- Sr2CoO3Cl in P21/m: r²SCAN+U energy above the ground-state hull 7 meV atom⁻¹, ρ 4.80 g/cm3
- W3In in Pm-3n, #223: DFT-PBEsol density of electronic states g(E) within roughly 0.2 eV on either side of the Fermi level 0.434 states/eV per atom, G_VRH 114.4 GPa, Young's modulus (Voigt–Reuss–Hill average) 298.7 GPa, elastic constant C11 490.3 GPa, elastic constant C12 139.1 GPa, elastic constant C44 85.25 GPa
- BiNiSc2O6 in R3, #146: r²SCAN+U shear modulus of elasticity 65.2 GPa, Young's modulus E 172 GPa, lateral contraction ratio ν 0.32, ρ 6.18 g/cm3, hydrostatic bulk modulus 157 GPa, universal anisotropy index (5G_V/GR + KV/KR − 6) 0.11
- CaY2Si2 in P4/mbm: DFT-r2SCAN Vzz(Ca) 0.66 ×10²¹ V/m², asymmetry parameter η of the Ca EFG tensor 0.00, magnitude of CQ(Ca) 0.651 MHz, maximum calcium nuclear quadrupole resonance (NQR) frequency 0.139 MHz, Vzz(Y) 3.43 ×10²¹ V/m², asymmetry parameter η of the Y EFG tensor 0.62
- Sn6SbTe3Se2 in C2/m, #12, 119Sn Mössbauer spectrum: r²SCAN+rVV10 site-averaged isomer shift δIS (CaSnO3 or SnO2 reference) 3.32 mm/s
- orthorhombic lanthanum indate, (1 0 0) facet, terminated by 2 O, with LaO beneath: DFT-r2SCAN Δz of surface O (positive away from the slab center) -0.31 angstrom
- AgCrTiS4 in Cm, #8: DFT-r2SCAN Vzz(Ti) 1.06 ×10²¹ V/m², asymmetry parameter η of the Ti EFG tensor 0.91, magnitude of CQ(Ti) 6.36 MHz, maximum titanium nuclear quadrupole resonance (NQR) frequency 1.24 MHz
- LaPS in Pnma, #62: HSE06+SOC 600 K conductivity-to-relaxation-time ratio (undoped) 0.0061 ×10¹⁸ per Ω m s, 900 K conductivity-to-relaxation-time ratio (undoped) 0.11 ×10¹⁸ per Ω m s
- Ruddlesden-Popper Sr2HfO4 in I4/mmm, #139: DFT-r2SCAN energy above the ground-state hull 25 meV atom⁻¹, atomisation energy per atom 6.48 eV/atom, ρ 6.51 g/cm3, ΔEf with SOC -3.433 eV/atom
- DyRh2Ge2 in I4/mmm, #139: DFT-r2SCAN second-order elastic constant C11 227 GPa, second-order elastic constant C12 116 GPa, second-order elastic constant C13 103 GPa, second-order elastic constant C33 234 GPa, second-order elastic constant C44 71.0 GPa, second-order elastic constant C66 101 GPa
- RhF5 in C2/c: r²SCAN+rVV10 (remark: Some of its fitted couplings may be false, so none of these values can be relied on) Curie–Weiss temperature -7.8 K
- Mn2Pb3Se2Te3 in R3m, #160: revPBE0 (remark: not the ground state) net magnetization 1.0 μB/atom
- CaHo2S4 in Pnma, #62: DFT-r2SCAN (remark: 4f levels left out) energy above the ground-state hull 0.0 meV atom⁻¹, ρ 5.05 g/cm3 [experiment: density = 5.1 g/cm³ (orthorhombic)]
- MnHf3Te8 in R-3m, #166: r²SCAN+rVV10 DOS at the Fermi level (SOC included) 0.30 per eV per atom
- MgTiPd2 in Fm-3m, #225: DFT-PBEsol (remark: without LO-TO splitting) maximum zone-center phonon frequency (no LO-TO splitting) 295 1/cm
- C12H10CoKN10 in C2/c, #15: r²SCAN+SOC valence-band spin-splitting energy 0.00 meV, valence-band spin-splitting coefficient α 0.00 eV Å, conduction-band spin splitting 0.00 meV, spin-splitting parameter α of the conduction band 0.00 eV Å